Simulation summary

Compound	Space group	Method	Result
HfPdPtAu	#119	r2SCAN	occupation n_5d per Hf atom 2.9; EF-referenced center of mass of the occupied Hf 5d partial DOS -3.42 eV; occupation n_4d per Pd atom 9.3; EF-referenced center of mass of the occupied Pd 4d partial DOS -3.37 eV; occupation n_5d per Pt atom 9.0; EF-referenced center of mass of the occupied Pt 5d partial DOS -3.50 eV
LiY3Si2O8F2	#15	r2SCAN	occupation n_4d per Y atom 1.1; VBM-referenced center of mass of the occupied Y 4d partial DOS -2.92 eV; occupation n_3p per Si atom 0.9; VBM-referenced center of mass of the occupied Si 3p partial DOS -3.66 eV; occupation n_2p per O atom 5.1; VBM-referenced center of mass of the occupied O 2p partial DOS -2.03 eV